- Rh7Co (space group I4/mmm): DFT-PBEsol unit cell volume 211.0 Å³, number of atoms in the cell 16
- Al₂Si₂Yb (space group #164): PET-OMat-S (machine-learned potential) (remark: doubtful: it relaxed to a cell whose proportions differ from the given one's by over 8%) unit cell volume 98.17 Å³, number of atoms in the cell 5
- CGeSiSn (space group #44): DFT-PBE unit cell volume 294.7 Å³, number of formula units Z 4
- NiAg8In5 (space group Amm2): DFT-PBEsol unit cell volume (28 atoms) 504.2 Å³
- Al₃GaSe₆ (space group #8): DFT-HSE06 unit cell volume 560.4 Å³, number of atoms in the cell 20
- Ba2AsVN4 (space group P4mm): MACE-MPA-0 (machine-learned potential) unit cell volume 130.7 Å³, number of atoms in the cell 8
- Pt₂Ta₃Ti₃ (space group #25): DFT-r2SCAN unit cell volume (8 atoms) 132.1 Å³
- Be₁₂Ti (space group #139): PET-OMat-S (machine-learned potential) unit cell volume 223.0 Å³, number of formula units Z 2
- Rh₂W (space group #71): DFT-PBEsol unit cell volume (6 atoms) 84.88 Å³
- AgBa₂Sb (space group #225): TPSS unit cell volume 580.0 Å³, number of atoms in the cell 16
- Y2ScGaN (space group P4/mmm): OFR2 unit cell volume 96.84 Å³, number of atoms in the cell 5
- As₇BGa₆ (space group #160): N12 unit cell volume (hexagonal axes) 892.4 Å³, number of atoms in the cell 42, volume per atom 21.25 Å³